Calculated properties

compound; symmetry; method; result
YHI₂; R3m, #160; r2SCAN+rVV10; "yttrium electric field gradient (Vzz) 2.84 ×10²¹ V/m²; quadrupole asymmetry parameter for yttrium 0.00; hydrogen electric field gradient (Vzz) -0.38 ×10²¹ V/m²; quadrupole asymmetry parameter for hydrogen 0.00; H quadrupolar coupling magnitude 0.026 MHz; max. NQR freq. (H) 0.020 MHz"
La3Mg2Zn7; R-3m; r2SCAN; "magnesium electric field gradient (Vzz) -0.47 ×10²¹ V/m²; quadrupole asymmetry parameter for magnesium 0.00; Mg quadrupolar coupling magnitude 2.26 MHz; max. NQR freq. (Mg) 0.677 MHz"
Ni5SnAs; P4/mmm; r2SCAN; "tin electric field gradient (Vzz) -2.36 ×10²¹ V/m²; quadrupole asymmetry parameter for tin 0.00; arsenic electric field gradient (Vzz) 4.77 ×10²¹ V/m²; quadrupole asymmetry parameter for arsenic 0.00; As quadrupolar coupling magnitude 35.9 MHz; max. NQR freq. (As) 17.9 MHz"
SnMnK₂I₆; R-3, #148; r2SCAN+U+rVV10; "potassium electric field gradient (Vzz) 0.89 ×10²¹ V/m²; quadrupole asymmetry parameter for potassium 0.00; K quadrupolar coupling magnitude 1.30 MHz; max. NQR freq. (K) 0.652 MHz; manganese electric field gradient (Vzz) 0.32 ×10²¹ V/m²; quadrupole asymmetry parameter for manganese 0.01"
Au₂AgPd₃; Cmmm, #65; r2SCAN; "silver electric field gradient (Vzz) -0.67 ×10²¹ V/m²; quadrupole asymmetry parameter for silver 0.22"
GaCu₂Ni₉; P4/mmm, #123; r2SCAN; "copper electric field gradient (Vzz) 0.02 ×10²¹ V/m²; gallium electric field gradient (Vzz) -0.48 ×10²¹ V/m²; quadrupole asymmetry parameter for gallium 0.00; Ga quadrupolar coupling magnitude 1.97 MHz; max. NQR freq. (Ga) 0.986 MHz"
Hf4GePN2; P-6m2; r2SCAN; "germanium electric field gradient (Vzz) -15.1 ×10²¹ V/m²; quadrupole asymmetry parameter for germanium 0.00; Ge quadrupolar coupling magnitude 71.4 MHz; max. NQR freq. (Ge) 11.9 MHz; phosphorus electric field gradient (Vzz) 0.79 ×10²¹ V/m²; quadrupole asymmetry parameter for phosphorus 0.00"
ordered K₁.₅Na₀.₅SO₃; P-3m1, #164; r2SCAN; "sodium electric field gradient (Vzz) 0.036 ×10²¹ V/m²; quadrupole asymmetry parameter for sodium 0.00; Na quadrupolar coupling magnitude 0.090 MHz; max. NQR freq. (Na) 0.045 MHz; sulfur electric field gradient (Vzz) -19.0 ×10²¹ V/m²; quadrupole asymmetry parameter for sulfur 0.00"
SnTa₂Hf; P2₁/m, #11; r2SCAN; "hafnium electric field gradient (Vzz) -13.6 ×10²¹ V/m²; quadrupole asymmetry parameter for hafnium 0.69; Hf quadrupolar coupling magnitude 1108 MHz; max. NQR freq. (Hf) 226 MHz; tin electric field gradient (Vzz) -2.55 ×10²¹ V/m²; quadrupole asymmetry parameter for tin 0.97"
Ni3CdN; Pm-3m; r2SCAN; "nickel electric field gradient (Vzz) 4.47 ×10²¹ V/m²; quadrupole asymmetry parameter for nickel 0.00; Ni quadrupolar coupling magnitude 17.5 MHz; max. NQR freq. (Ni) 8.76 MHz; cadmium electric field gradient (Vzz) 0.00 ×10²¹ V/m²; nitrogen electric field gradient (Vzz) 0.00 ×10²¹ V/m²"
forsterite (Mg₂SiO₄); -; r2SCAN; "silicon electric field gradient (Vzz) -1.91 ×10²¹ V/m²; quadrupole asymmetry parameter for silicon 0.78"
Pt₆NiTi; P4/mmm, #123; r2SCAN; "titanium electric field gradient (Vzz) -1.14 ×10²¹ V/m²; quadrupole asymmetry parameter for titanium 0.00; Ti quadrupolar coupling magnitude 6.79 MHz; max. NQR freq. (Ti) 1.46 MHz; nickel electric field gradient (Vzz) -10.2 ×10²¹ V/m²; quadrupole asymmetry parameter for nickel 0.00"
ordered SnSb₀.₅As₀.₅; R3m, #160; r2SCAN+rVV10; "antimony electric field gradient (Vzz) -1.29 ×10²¹ V/m²; quadrupole asymmetry parameter for antimony 0.00; Sb quadrupolar coupling magnitude 16.9 MHz; max. NQR freq. (Sb) 5.07 MHz; arsenic electric field gradient (Vzz) 1.69 ×10²¹ V/m²; quadrupole asymmetry parameter for arsenic 0.00"
CoUSiC; P4/nmm, #129; r2SCAN; "cobalt electric field gradient (Vzz) -1.33 ×10²¹ V/m²; quadrupole asymmetry parameter for cobalt 0.19; Co quadrupolar coupling magnitude 13.5 MHz; max. NQR freq. (Co) 2.88 MHz; silicon electric field gradient (Vzz) -0.61 ×10²¹ V/m²; quadrupole asymmetry parameter for silicon 0.51"
SnNiSe; Pca2₁, #29; r2SCAN; "nickel electric field gradient (Vzz) -2.05 ×10²¹ V/m²; quadrupole asymmetry parameter for nickel 0.37; Ni quadrupolar coupling magnitude 8.04 MHz; max. NQR freq. (Ni) 4.11 MHz; tin electric field gradient (Vzz) 16.5 ×10²¹ V/m²; quadrupole asymmetry parameter for tin 0.33"
Pd₅La₃; P-62m, #189; r2SCAN; "lanthanum electric field gradient (Vzz) -6.68 ×10²¹ V/m²; quadrupole asymmetry parameter for lanthanum 0.35; La quadrupolar coupling magnitude 33.3 MHz; max. NQR freq. (La) 7.04 MHz"